First-principles data

SnF4 (C2/c); PET-OMAD-S+D3(BJ) (machine-learned potential); unit cell volume (20 atoms): 219.9 Å³